DFT results

Crystal & Symmetry & Case & Method & Result \\
\hline
orthorhombic Ga$_5$As$_3$S$_3$ & Pmm2 & C on the As site, 1c site (0.5, 0, 0.26), most favorable growth conditions for this defect & r²SCAN with HSE06 band edges & formation energy for E$_F$ in the middle of the band gap 1.60 eV \\
tetragonal ZnGa$_2$SiAs$_4$ & I$\bar{4}$2m & - & r2SCAN & m$_h$* along the heaviest direction 0.39 m_e; energy separation to the next band at the valence band maximum 0.07 eV; closest approach in energy of the top valence band to the next lower band around the VBM 0.00 eV; magnitude of the exchange splitting of the valence band edge 0.00 eV \\
trigonal MgHgS$_2$ & P3m1 & - & HSE06+SOC & undoped Seebeck coefficient at 900 K -659 μV K⁻¹ \\
tetragonal Zn$_2$SiSe$_4$ & I$\bar{4}$2m & - & r2SCAN & volume per atom 24.0 Å³/atom \\
hexagonal Co$_6$IrPt & P$\bar{6}$m2 & - & r2SCAN & product of resistivity and electron mean free path along the least favourable axis 11.6 ×10⁻¹⁶ Ω m²; charge-current spin polarization P$_j$ 45 % \\
rhombohedral Ga$_2$Al$_5$As$_5$Sb$_2$ & R3m & - & PET-OMat-S (machine-learned potential) & bulk modulus B$_0$ 60 GPa \\
ScGa7N8 & Cm & - & r2SCAN & frequency of the highest phonon mode 740 cm^-1; highest Γ-point LO phonon wavenumber 740 cm^-1; DOS-weighted average phonon frequency ω$_{av}$ 412 cm^-1; Debye characteristic temperature from the first moment of the phonon spectrum 790 K; widest gap in the phonon density of states 150 cm^-1; zero-point energy correction 76.6 meV per atom \\
Gd3Pd2 & P21/c & - & r2SCAN & mean atoms-in-molecules (AIM) charge on Gd 1.14 e; mean atoms-in-molecules (AIM) charge on Pd -1.71 e \\